{"compound": "FeBa3SbO7", "space_group": "I4mm", "method": "r2SCAN+U shifted to the HSE06 gap", "refractive index at 589 nm (across c)": 2.09, "refractive index at 589 nm (along c)": 2.08}
{"compound": "Co2Al9", "space_group": "P21/c", "method": "r²SCAN", "elastic constant (C46) [GPa]": 3.9}
{"compound": "K2Mg2PBi", "space_group": "P4mm", "method": "r²SCAN", "formation energy [eV/atom]": -0.67}
{"compound": "Sn2AuPtBa", "space_group": "P4/nmm", "method": "RPBE", "remark": "+1.32 eV on another face", "adsorption energy of H less that of S by RPBE [eV]": 1.10}
{"compound": "BiHo2Tl3Te6", "space_group": "C2/m", "method": "r2SCAN+rVV10", "electron mass (along [10−1]) [m_e]": 0.11, "electron mass (along b) [m_e]": 0.53, "electron mass (at 5° from [101]) [m_e]": 0.57}
{"compound": "Ag2CdSnTeS2Se", "space_group": "Cm", "system": "-1.2% uniaxial strain along [010]", "method": "HSE06", "volume [Å³/atom]": 27.6}
{"compound": "CoNa3O3", "space_group": "P-1", "system": "(1 0 0)-oriented surface, outermost layer Na, subsurface Na and 2 O", "method": "r2SCAN+U", "tensile surface stress averaged over directions [N/m]": -0.1}
{"compound": "WTiBiO6", "space_group": "R3", "method": "r²SCAN", "formation energy [eV/atom]": -2.25}
{"compound": "amorphous Sn18.7Zn9.9In9.6O61.8", "method": "r2SCAN+rVV10", "remark": "a learned potential made the glass", "density [g/cm³]": 6.44}
{"compound": "β-AlIn0.25Ga0.75O3/β-Al0.75Ga1.25O3 on β-Ga2O3(001)", "method": "a dielectric-dependent hybrid + SOC", "electron barrier from the first layer into the second [eV]": 0.103, "calculated first layer's gap [eV]": 5.71, "calculated second layer's gap [eV]": 5.71}
{"compound": "Zn3HgO4", "space_group": "Pmn2_1", "system": "electrons as charge carriers", "method": "r2SCAN + SOC", "remark": "The undoped crystal's own electrons and holes change the coefficient by 10 μV/K or more up to 10¹⁸ per cm³ at 300 K, up to 10¹⁹ at 600 K and up to 10¹⁹ at 900 K, and the second set's often at heavier doping and lower temperature too. Those values hang on the gap, and on giving electrons and holes the same relaxation time. r2SCAN usually makes a gap too narrow. HSE06 gives these bands a gap of 1.22 eV", "Seebeck coefficient at 600 K (doping 1e+18 per cm³) [μV/K]": -109, "Seebeck coefficient at 600 K (doping 1e+19 per cm³) [μV/K]": -107, "Seebeck coefficient at 600 K (doping 1e+20 per cm³) [μV/K]": -52}
{"compound": "Im-3m Nb(110) on Ibam SiSe2(010)", "method": "r2SCAN+rVV10", "shortest distance across [Å]": 2.45, "interface dipole [eV]": -0.205}